{"compound": "tetragonal strontium palladium zinc germanide Sr2PdZn4Ge3", "space_group": "P-4m2", "method": "r2SCAN meta-GGA", "optical absorption per unit volume of a small spherical particle in water between 400 and 700 nm [μm²/μm³]": 12, "optical absorption per unit volume of a small spherical particle in water between 700 and 1350 nm [μm²/μm³]": 7.4}
{"compound": "Ca3YS4", "space_group": "Cmmm", "method": "r2SCAN meta-GGA", "optical absorption per unit volume of a small spherical particle in water between 400 and 700 nm [μm²/μm³]": 2.5, "optical absorption per unit volume of a small spherical particle in water between 700 and 1350 nm [μm²/μm³]": 31}
{"compound": "tetragonal scandium magnesium silicide Sc2MgSi2", "space_group": "P4/mbm", "method": "r2SCAN meta-GGA", "optical absorption per unit volume of a small spherical particle in water between 400 and 700 nm [μm²/μm³]": 14, "optical absorption per unit volume of a small spherical particle in water between 700 and 1350 nm [μm²/μm³]": 5.2}
{"compound": "monoclinic Ca3ZnGa3 intermetallic", "space_group": "C2/m", "method": "r2SCAN meta-GGA", "optical absorption per unit volume of a small spherical particle in water between 400 and 700 nm [μm²/μm³]": 22, "optical absorption per unit volume of a small spherical particle in water between 700 and 1350 nm [μm²/μm³]": 6.3}
{"compound": "rhombohedral calcium bismuth oxide CaBiO3", "space_group": "R-3", "method": "r2SCAN meta-GGA", "optical absorption per unit volume of a small spherical particle in water between 400 and 700 nm [μm²/μm³]": 5.3, "optical absorption per unit volume of a small spherical particle in water between 700 and 1350 nm [μm²/μm³]": 0.93}
{"compound": "hexagonal Zr6AlSn intermetallic", "space_group": "P-6m2", "method": "r2SCAN meta-GGA", "optical absorption per unit volume of a small spherical particle in water between 400 and 700 nm [μm²/μm³]": 14, "optical absorption per unit volume of a small spherical particle in water between 700 and 1350 nm [μm²/μm³]": 4.7}
{"compound": "α-Mn-type Sc5Re24", "method": "r2SCAN meta-GGA", "optical absorption per unit volume of a small spherical particle in water between 400 and 700 nm [μm²/μm³]": 7.8, "optical absorption per unit volume of a small spherical particle in water between 700 and 1350 nm [μm²/μm³]": 3.1}
{"compound": "orthorhombic FePd intermetallic", "space_group": "Pmma", "method": "r2SCAN meta-GGA", "optical absorption per unit volume of a small spherical particle in water between 400 and 700 nm [μm²/μm³]": 15, "optical absorption per unit volume of a small spherical particle in water between 700 and 1350 nm [μm²/μm³]": 5.7}